DFT results

Ag2CuMgCl6 (P1) by HSE06 → largest unsigned sphere-projected magnetic moment among copper sites 0.67 μB
BaSnF6 (R-3), interstitial H, in the growth that favours it most by r²SCAN with HSE06 band edges → formation energy (E$_{F}$ = E$_{g}$/2) 0.30 eV
VCo2Ga3 (P4/mmm) by r2SCAN → average QTAIM charge of V 0.63 e, average QTAIM charge of Co -0.32 e, average QTAIM charge of Ga 0.00 e
FeRuSc$_{2}$O$_{6}$ (P4/mmm) by PBEsol (remark: doubtful) → atomic volume 10.5 A^3/atom
(001) CdMgGe$_{2}$P$_{4}$ surface (I$\bar{4}$), top layer a half layer of CdGe, then 2 P, from the bulk band edges by HSE06 → valence band maximum below the vacuum level 5.07 eV
Ir$_{3}$RuCa$_{2}$Si$_{4}$ (P$\bar{4}$m2) by r2SCAN → shear modulus 53.4 GPa, tensile modulus 144 GPa, Poisson ratio 0.35, mass per unit volume 8.62 g/cc, bulk modulus under hydrostatic loading 160 GPa, universal anisotropy 0.13
ZrSnPtS6 (P-31c) by sX-LDA → computed bandgap 1.67 eV
BiInTe2 (R-3m) by r²SCAN+rVV10 → Pugh's ratio B/G 1.49, longitudinal sound velocity v$_{L}$ 3.10 km/s, transverse elastic wave velocity v$_{t}$ 1.85 km/s, average speed of sound 2.04 km/s, Debye temperature θ$_{D}$ 190 K, minimum lattice contribution to the thermal conductivity 0.37 W/m-K
VCsOBrCl$_{3}$ (P1), -1% biaxial strain in the (100) plane by r2SCAN → min. optical phonon freq. at Γ (imag. as negative) 47.83 cm^-1
LaAlO$_{3}$(10$\bar{1}$0) (rhombohedral perovskite type)/Al$_{3}$Sc(111) interface by r²SCAN+rVV10 (remark: this method failed a lab check: a work of adhesion's change between two substrates) → work of separation (WoS) 1.04 J/m2, metal–substrate work of adhesion W$_{a}$ (not exceeding 2σ_metal) 1.04 J/m2, Young's contact angle 108 deg
CuRh$_{3}$Zr$_{4}$ (Pmmm) by r2SCAN → occupation n_4d per Zr atom 3.0, occupied Zr 4d band centre relative to E$_{F}$ -2.77 eV, occupation n_4d per Rh atom 8.3, occupied Rh 4d band centre relative to E$_{F}$ -3.27 eV, occupation n_3d per Cu atom 9.7, occupied Cu 3d band centre relative to E$_{F}$ -3.43 eV
VTa2Nb2 (C2/m) by PET-OMAD-S (machine-learned potential) → min. optical phonon freq. at Γ (imag. as negative) 76.57 cm^-1
chalcopyrite CaGeN$_{2}$(001) with a hexagonal Zr(0001) overlayer by r²SCAN+rVV10 → shortest nearest-neighbour distance across the interface 2.04 Å, interfacial dipole energy 1.43 eV
A-La$_{2}$O$_{3}$, N incorporated on the O sublattice paired with N incorporated on the O sublattice by PBE0 (remark: the host may rearrange around N_O(+2); the host may rearrange around N_O(+1); a level of N_O–N_O may be missing) → E$_{bind}$ (> 0 is attractive) for ($\mathrm{N_{O}}$-$\mathrm{N_{O}}$)$^{3+}$ from $\mathrm{N_{O}}^{+}$ + $\mathrm{N_{O}}^{2+}$ 4.08 eV
YLa$_{2}$ (P$\bar{3}$m1) by r2SCAN → optical dielectric constant (real part, 633 nm) -9.6, optical dielectric constant (imaginary part, 633 nm) 24
RuKF$_{6}$ (P312) by HSE06 → min. optical phonon freq. at Γ (imag. as negative) 29.06 cm^-1
La2TeF4 (R-3m), (10-14) surface, ending in F over F and La by r2SCAN → surface energy γ 0.64 J/m2
OsFeSc (Imma) by r2SCAN → resistivity × MFP, worst axis 18.8 ×10⁻¹⁶ Ω m², current spin polarization -2 %
pyrite-type SiN$_{2}$, +2.4% biaxial strain in the (001) plane, other dimensions held by r²SCAN+D3(BJ) → computed bandgap 5.40 eV
GaZnIrNi (F$\bar{4}$3m) by r2SCAN → mass per unit volume 12.5 g/cc
ZnAg$_{4}$Y (C2/m) by r2SCAN → enthalpy of formation -0.14 eV/atom
CaSr$_{4}$B$_{3}$N$_{6}$ (Im$\bar{3}$m) by r2SCAN → density of states at the Fermi energy 0.48 per eV per atom
Ag2Zn3Al2 (C2/m) by r2SCAN → ε$_{2}$ at 0.5 eV excluding the intraband (Drude) term 81, ε$_{2}$ at 0.75 eV excluding the intraband (Drude) term 53, ε$_{2}$ at 1 eV excluding the intraband (Drude) term 50, ε$_{2}$ at 1.25 eV excluding the intraband (Drude) term 49, ε$_{2}$ at 1.5 eV excluding the intraband (Drude) term 40, ε$_{2}$ at 2 eV excluding the intraband (Drude) term 28
(010) VCsSSe$_{2}$ surface (P$\bar{1}$), 6.6 Å film by LDA (remark: doubtful: it includes the strain energy of another functional's geometry) → surface energy γ 0.30 J/m2
CdMgSe$_{2}$ (P3m1), Se antisite on the Cd site, in the growth that favours it most by r²SCAN+rVV10 with HSE06 band edges (remark: further charges may be stable) → formation energy in the +2 charge state with the Fermi level at the valence band maximum 0.74 eV, formation energy in the +1 charge state with the Fermi level at the valence band maximum 1.03 eV, formation energy in the 0 charge state with the Fermi level at the valence band maximum 1.75 eV, formation energy in the -1 charge state with the Fermi level at the valence band maximum 3.58 eV, formation energy in the -2 charge state with the Fermi level at the valence band maximum 5.39 eV
Re$_{2}$MgSr$_{3}$N$_{6}$ (P$\bar{3}$m1) by r2SCAN → absolute value of the nuclear quadrupole coupling constant of rhenium 1973 MHz, highest nuclear quadrupole resonance frequency of rhenium 592 MHz, electric field gradient V$_{zz}$ at N 5.46 ×10²¹ V/m², asymmetry parameter of the electric field gradient at N 0.51, absolute value of the nuclear quadrupole coupling constant of nitrogen 2.70 MHz, highest nuclear quadrupole resonance frequency of nitrogen 2.37 MHz
AgPd$_{2}$Si$_{4}$ (R$\bar{3}$m) by r2SCAN → optical dielectric constant (real part, 633 nm) -5.8, optical dielectric constant (imaginary part, 633 nm) 17
Co3RuAg6Cu6 (Pm) by r2SCAN → electronic density of states near the Fermi level (within about 0.4 eV) 0.482 states/eV per atom, near-E$_{F}$ spin polarization -29.99 %, largest local magnetic moment (spin contribution) 2.054 μB
MoO$_{5}$P (Pnma) by r²SCAN+U → bulk modulus 63 GPa
gahnite (Al$_{2}$ZnO$_{4}$) by revPBE → bulk modulus 179 GPa; vs experimental value: bulk modulus 201.7 GPa
PdBi$_{2}$SrO$_{6}$ (R3) by r2SCAN → m$_{h}$* (ab plane) 4.8 m_0, hole effective mass along c 5.0 m_0
KHg2-type Al$_{2}$Sr by r2SCAN → ħΩ_p 2.4 eV, RMS Fermi speed 0.59 ×10⁶ m/s, Allen–Dynes logarithmically averaged phonon energy 20 meV, λ-weighted rms phonon frequency √⟨ω²⟩ 24 meV, electron-phonon coupling constant λ times mean square phonon energy 84 meV², phonon energy at which the cumulative electron-phonon coupling λ(ω) reaches half its total 23 meV